Calculated properties

We ran GGA-PBEsol on monoclinic Zr2Cu [C2/m] (7.5 GPa) and found that its density of states N(E) averaged over approximately E_F ± 0.2 eV is 0.952 states/eV per atom.
We ran r²SCAN on tetragonal ZnIr3 (100) [I4/mmm] (thickness t = 5.7 Å) and found that its density of states N(E) averaged over approximately E_F ± 0.2 eV is 1.011 states/eV per atom.